Calculated properties

1. LuVF6 in Fm-3m: r²SCAN+SOC (remark: another spin order may be lower) total magnetic moment 2.0 μB/formula unit
2. Y₂CuAl in Amm2, no. 38: r2SCAN total magnetic moment 0.61 μB/formula unit
3. Co₃Pd₅ in P2/m, no. 10: r2SCAN (remark: not the ground state) total magnetic moment 0.00 μB/formula unit
4. Co₃Cu₃Sn₂ in R3m, no. 160: PW91 (remark: another spin order may be lower) total magnetic moment 2.41 μB/formula unit
5. Mn₂OSe in Fdd2, no. 43: BEEF-vdW total magnetic moment 0.00 μB/formula unit
6. CdIn₄As₄Se in R3m, no. 160: r²SCANh total magnetic moment 0.00 μB/formula unit
7. Na₃TmSb₂ in Ia3̄, no. 206: r2SCAN (remark: 4f moments left out) total magnetic moment 0.00 μB/formula unit
8. pyrite CoS₂: HSE06 total magnetic moment 1.00 μB/formula unit
9. VSSe in P3m1, no. 156: rVV10 total magnetic moment 0.88 μB/formula unit
10. K₃Au₃BiSb in R3m, no. 160: r2SCAN total magnetic moment 0.00 μB/formula unit
11. YFe₂S₆ in P3̄1m, no. 162: PBEsol (remark: another spin order may be lower) total magnetic moment 0.73 μB/formula unit
12. NiPd₃Te in I4/mmm, no. 139: r2SCAN total magnetic moment 1.32 μB/formula unit
13. WReS3Te in P3m1: PBEsol total magnetic moment 0.15 μB/formula unit
14. CsTaO₂F₂ in P6̄2m, no. 189: r2SCAN total magnetic moment 0.00 μB/formula unit
15. Nb₉Co₄Ge in I4/mcm, no. 140: r2SCAN total magnetic moment 0.00 μB/formula unit
16. Co3PtNi2 in P3m1: HSEsol (remark: another spin order may be lower) total magnetic moment 8.10 μB/formula unit